Computed values

## cesium thallium vanadium selenide (Cs2TlVSe4) [No. 121]
evGW0@PBEsol results
calculated direct gap Eg,dir: 3.616 eV

## SrRhH5 [Pbcm]
r2SCAN meta-GGA results
formation energy from the elements: -0.5 eV per atom

## yttrium palladium selenide (Y2PdSe) [No. 166]
HSE06 hybrid DFT results
DOS near EF (about ±0.2 eV): 0.556 states/eV per atom
average electron speed at the Fermi level: 4.178 10⁵ m/s

## scandium aluminum gallium silicide (Sc6AlGaSi4) [No. 12], -0.8% biaxial strain in the (001) plane
DFT (PBEsol) results
DOS near EF (about ±0.4 eV): 0.546 states/eV per atom
energy difference ΔE with respect to the unstrained lattice: 1.906 meV atom⁻¹
mean biaxial stress (tension positive): -2.153 GPa